Simulation summary

Compound & Symmetry & System & Theory & Remark & Result \\
\hline
post-perovskite MgGeO$_{3}$ & - & Va$_\text{Ge}$ & r2SCAN with HSE06 band edges & further charges may be stable & number of singly occupied orbitals in the 0 charge state 0.00; number of singly occupied orbitals in the -3 charge state 1; number of singly occupied orbitals in the -4 charge state 0.00 \\
YF$_{3}$ & P6$_{3}$/m, #176 & Hf$_\text{Y}$ & r2SCAN with HSE06 band edges & - & number of singly occupied orbitals in the +1 charge state 0.00; number of singly occupied orbitals in the 0 charge state 1; number of singly occupied orbitals in the -1 charge state 0.00; number of singly occupied orbitals in the -2 charge state 1; number of singly occupied orbitals in the -3 charge state 0.00 \\
ZnSr$_{2}$P$_{2}$ & Ibam, #72 & Va$_\text{P}$ & r2SCAN+rVV10 with HSE06 band edges & further charges may be stable & number of singly occupied orbitals in the +2 charge state 1; number of singly occupied orbitals in the +1 charge state 0.00 \\
Al$_{3}$GaAs$_{4}$ & P$\bar{4}$3m, #215 & Fe$_\text{Ga}$ & r2SCAN with HSE06 band edges & - & number of singly occupied orbitals in the 0 charge state 5; number of singly occupied orbitals in the -1 charge state 4 \\
trigonal Se & - & Sb$_\text{Se}$ & r2SCAN+rVV10 with HSE06 band edges & further charges may be stable & number of singly occupied orbitals in the 0 charge state 1; number of singly occupied orbitals in the -1 charge state 0.00 \\
C$_{7}$H$_{7}$LiO$_{4}$ & P2$_{1}$/c, #14 & N$_\text{O}$, 4e site (0.24, 0.05, 0.25) & r2SCAN+rVV10 with HSE06 band edges & - & number of singly occupied orbitals in the +1 charge state 0.00; number of singly occupied orbitals in the 0 charge state 1; number of singly occupied orbitals in the -1 charge state 0.00 \\
SbOF3 & P-1 & O on F's site, site 2i at 0.23 0.56 0.52 & r2SCAN+rVV10 with HSE06 band edges & further charges may be stable & number of singly occupied orbitals in the +1 charge state 0.00; number of singly occupied orbitals in the 0 charge state 1; number of singly occupied orbitals in the -1 charge state 0.00 \\
MgGeN$_{2}$ & I$\bar{4}$2d, #122 & N$_\text{Ge}$ & r2SCAN with HSE06 band edges & - & number of singly occupied orbitals in the +1 charge state 0.00; number of singly occupied orbitals in the 0 charge state 1; number of singly occupied orbitals in the -1 charge state 0.00 \\
Al$_{4}$GaSb$_{5}$ & Imm2, #44 & Va$_\text{Ga}$ & r2SCAN+rVV10 with HSE06 band edges & further charges may be stable & number of singly occupied orbitals in the +1 charge state 0.00; number of singly occupied orbitals in the -1 charge state 2; number of singly occupied orbitals in the -2 charge state 1; number of singly occupied orbitals in the -3 charge state 0.00 \\
TiZrPb$_{2}$O$_{6}$ & R3m, #160 & Va$_\text{Zr}$ & r2SCAN with HSE06 band edges & - & number of singly occupied orbitals in the +2 charge state 0.00; number of singly occupied orbitals in the +1 charge state 1; number of singly occupied orbitals in the 0 charge state 2; number of singly occupied orbitals in the -4 charge state 0.00 \\
ZnMg$_{3}$S$_{4}$ & P$\bar{4}$3m, #215 & Va$_\text{Mg}$ & r2SCAN with HSE06 band edges & further charges may be stable & number of singly occupied orbitals in the +3 charge state 1; number of singly occupied orbitals in the +2 charge state 0.00; number of singly occupied orbitals in the 0 charge state 0.00; number of singly occupied orbitals in the -1 charge state 1; number of singly occupied orbitals in the -2 charge state 0.00 \\
Al$_{2}$CaSiO$_{6}$ & Cc, #9 & Ce$_\text{Ca}$ & r2SCAN with HSE06 band edges & further charges may be stable & number of singly occupied orbitals in the +2 charge state 0.00; number of singly occupied orbitals in the +1 charge state 1; number of singly occupied orbitals in the 0 charge state 2 \\